First-principles data

NaBa4Bi3O12 in Im-3m, no. 229; GW (G0W0@r2SCAN); quasiparticle residue at the top of the valence band: 0.72; CBM quasiparticle weight Z: 0.78; theoretical electronic band gap Eg with SOC included: 2.38 eV
Bi2IrO6 in Pc; GW (G0W0@HSE06); quasiparticle residue at the top of the valence band: 0.73; CBM quasiparticle weight Z: 0.73
K2NiF4-type Sr2CrO4; GW (G0W0@r2SCAN); quasiparticle residue at the top of the valence band: 0.69; CBM quasiparticle weight Z: 0.67
ordered inverse spinel magnesium orthotitanate; GW (G0W0@r2SCAN); quasiparticle residue at the top of the valence band: 0.76; CBM quasiparticle weight Z: 0.75
double perovskite lanthanum magnesium titanate; GW (G0W0@r2SCAN); quasiparticle residue at the top of the valence band: 0.76; CBM quasiparticle weight Z: 0.76
MgTiN2 in R-3m; GW (G0W0@r2SCAN); quasiparticle residue at the top of the valence band: 0.75; CBM quasiparticle weight Z: 0.75